Computed values

Sn2Zr3HfAs2 in P3m1, no. 156 was studied in DFT (PBEsol), where its volume of the unit cell equals 172.4 Å³ and its number of formula units Z equals 1.